DFT results

When monoclinic SiAs (at 300 K) is calculated with r2SCAN+rVV10, the ω at 50% κ<sub>ph</sub> accumulation is 61 cm-1 and the ω at 90% κ<sub>ph</sub> accumulation is 132 cm-1.
We ran r2SCAN+U on CrMnAsO<sub>6</sub> (space group P4<sub>2</sub>nm) (at 600 K) and found that its ω at 50% κ<sub>ph</sub> accumulation is 123 cm-1 and its ω at 90% κ<sub>ph</sub> accumulation is 285 cm-1.